- SrZnGe2O6 in C2/c: r2SCAN meta-GGA energy above the ground-state hull 67 meV atom⁻¹, cohesive energy 4.89 eV/atom, calculated density 4.53 g cm⁻³